Simulation summary

parkerite-type Pd3Bi2Se2 by r²SCAN+rVV10 -> volume of the unit cell (Z = 4) 609.3 Å³, volume per atom 21.76 Å³
monoclinic La2YTl3Se6 (lanthanum yttrium thallium selenide) (space group C2/m) by PBEsol -> volume of the unit cell 714.7 Å³, number of formula units Z 2, volume per atom 29.78 Å³
Ba2CuO2Cl (space group R-3m) by r²SCAN -> volume of the unit cell (hexagonal axes) 450.7 Å³, number of formula units Z 3
tetragonal intermetallic RbSrBi (space group P4/nmm) by PBE -> volume of the unit cell 293.6 Å³, number of atoms in the cell 6
tetragonal PbWO4 by r²SCAN -> volume of the unit cell (24 atoms) 361.4 Å³, volume per atom 15.06 Å³
monoclinic CsNaZnCl4 (cesium sodium zinc chloride) (space group P2_1/m) by r²SCAN+rVV10 -> volume of the unit cell 391.7 Å³, number of formula units Z 2
rhombohedral K2TaNbO6 (potassium tantalum niobium oxide) (space group R3m) by PBEsol -> volume of the unit cell (hexagonal axes, 30 atoms) 382.1 Å³, volume per atom 12.74 Å³
tetragonal AgCuTeO (space group P4/nmm) by r²SCAN -> volume of the unit cell 154.7 Å³, number of formula units Z 2
c-Zr3N4 (space group I-43d) by r²SCAN -> volume of the unit cell (Z = 4) 311.6 Å³
rhombohedral CsZnCdBO3Cl2 (space group R3) by MACE-MPA-0+D3(BJ) (machine-learned potential) -> volume of the unit cell (hexagonal axes, Z = 3) 663.8 Å³
NaCaScF6 (space group P3) by r²SCAN -> volume of the unit cell (9 atoms) 100.4 Å³
TiSi3O8 (space group Pmm2) by MACE-MPA-0 (machine-learned potential) -> volume of the unit cell (24 atoms) 208.4 Å³
orthorhombic Ag2SF (space group Imma) by r²SCAN -> volume of the unit cell 260.3 Å³, number of atoms in the cell 16
monoclinic intermetallic Mg2Ni2Ga3 (space group C2/m) by r²SCAN -> volume of the unit cell (Z = 2) 212.6 Å³
AlB2-type CrB2 by PBEsol -> volume of the unit cell 22.17 Å³, number of formula units Z 1, volume per atom 7.389 Å³
monoclinic TaNb3Se3S3 (space group Pm) by BEEF-vdW -> volume of the unit cell 196.4 Å³, number of formula units Z 1, volume per atom 19.64 Å³